crystal  symmetry  functional  remark  total magnetic moment [μB/formula unit]
tetragonal VAu  P4/nmm, No. 129  DFT (PBEsol)  -  0.40
tetragonal Y4Fe3Al16  P4/mmm, No. 123  DFT (r2SCAN)  the magnetic order is undecided  0.00
orthorhombic GaNb3O9  Pmc2_1, No. 26  hybrid DFT (HSE06)  -  0.00
orthorhombic LaPdIn2  Cmcm, No. 63  DFT (r2SCAN)  -  0.00